Within PBEsol+DMFT, Mn4Pr2Si3Ge (space group Amm2, No. 38) is found to have a largest long-lived d-shell local moment in the paramagnetic state of 1.918 Bohr magnetons and a max. d-shell μ_inst of 2.617 Bohr magnetons.
BC2V6 (space group R-3, No. 148) (-1% biaxial strain in the (0001) plane) was studied in PBEsol+DMFT, where its largest long-lived d-shell local moment in the paramagnetic state equals 0.142 Bohr magnetons, its max. d-shell μ_inst equals 1.769 Bohr magnetons and its quasiparticle mass renormalization equals 1.180.
Within PBEsol+DMFT, Cr3MnSe8 (space group R-3m) is found to have a largest long-lived d-shell local moment in the paramagnetic state of 3.087 Bohr magnetons and a max. d-shell μ_inst of 3.332 Bohr magnetons.
Zn_Fe in SnFeNb6 (space group Pm-3, No. 200) (1 in 4) was studied in PBEsol+DMFT, where its largest long-lived d-shell local moment in the paramagnetic state equals 0.708 Bohr magnetons and its max. d-shell μ_inst equals 2.041 Bohr magnetons.
Within PBEsol+DMFT, Ti6CSb2 (space group Fm-3m, No. 225) is found to have a largest long-lived d-shell local moment in the paramagnetic state of 0.243 Bohr magnetons, a max. d-shell μ_inst of 1.656 Bohr magnetons and a quasiparticle mass renormalization of 1.321.
NbHfSe2Te2 (space group C2/m, No. 12) was studied in PBEsol+DMFT, where its largest long-lived d-shell local moment in the paramagnetic state equals 0.284 Bohr magnetons, its max. d-shell μ_inst equals 1.759 Bohr magnetons and its quasiparticle mass renormalization equals 1.151.
A slab cut parallel to the (0001) plane of Co2Si3 (about 9 Å thick) was studied in PBEsol+DMFT, where its largest long-lived d-shell local moment in the paramagnetic state equals 0.165 Bohr magnetons, its max. d-shell μ_inst equals 1.330 Bohr magnetons and its quasiparticle mass renormalization equals 1.188.
Within PBEsol+DMFT, Ni2CoPt12 (space group I4/m, No. 87) is found to have a largest long-lived d-shell local moment in the paramagnetic state of 1.554 Bohr magnetons, a max. d-shell μ_inst of 1.883 Bohr magnetons and a quasiparticle mass renormalization of 1.720.
Within PBEsol+DMFT, RhRb3H6 (space group Fm-3m, No. 225) (at 3 GPa) is found to have a largest long-lived d-shell local moment in the paramagnetic state of 0.000 Bohr magnetons and a max. d-shell μ_inst of 1.034 Bohr magnetons.
Within PBEsol+DMFT, Ni2CoFe (space group I4/mmm, No. 139) (+2.4% biaxial strain in the (001) plane) is found to have a largest long-lived d-shell local moment in the paramagnetic state of 2.403 Bohr magnetons and a max. d-shell μ_inst of 2.680 Bohr magnetons.
Within PBEsol+DMFT, MnCaAsH (space group P4/nmm, No. 129) is found to have a largest long-lived d-shell local moment in the paramagnetic state of 2.212 Bohr magnetons and a max. d-shell μ_inst of 2.796 Bohr magnetons.
Within PBEsol+DMFT, CuAsSe4 (space group I41md, No. 109) is found to have a largest long-lived d-shell local moment in the paramagnetic state of 0.013 Bohr magnetons, a max. d-shell μ_inst of 0.529 Bohr magnetons and a quasiparticle mass renormalization of 1.004.
Zr3NbSi4C8 (space group Pm) was studied in PBEsol+DMFT, where its largest long-lived d-shell local moment in the paramagnetic state equals 0.086 Bohr magnetons and its max. d-shell μ_inst equals 1.639 Bohr magnetons.
B19 TiPt (space group Pmma) (+1% biaxial strain in the (100) plane) was studied in PBEsol+DMFT, where its largest long-lived d-shell local moment in the paramagnetic state equals 0.234 Bohr magnetons, its max. d-shell μ_inst equals 1.616 Bohr magnetons and its quasiparticle mass renormalization equals 1.215.
Within PBEsol+DMFT, the (11-20) surface plane of CrCsSe2 (space group R-3m, No. 166) (7.7 Å film) is found to have a largest long-lived d-shell local moment in the paramagnetic state of 3.279 Bohr magnetons and a max. d-shell μ_inst of 3.466 Bohr magnetons.
The (110) surface plane of NiCo3Fe3 (space group I4mm, No. 107) (3.5 Å film) was studied in PBEsol+DMFT, where its largest long-lived d-shell local moment in the paramagnetic state equals 2.736 Bohr magnetons and its max. d-shell μ_inst equals 2.876 Bohr magnetons.